Simulation summary

GaTe in R3m, electrons by r2SCAN + SOC (remark: The undoped crystal's own electrons and holes change the coefficient by 10 μV/K or more up to 10¹⁸ per cm³ at 600 K and up to 10¹⁹ at 900 K, and the second set's often at heavier doping and lower temperature too. Those values hang on the gap, and on giving electrons and holes the same relaxation time. r2SCAN usually makes a gap too narrow. HSE06 gives these bands a gap of 0.87 eV) -> maximum S²σ/τ at 900 K for abs(S) ≥ 100 μV/K 44 ×10¹⁰ W/(m K² s)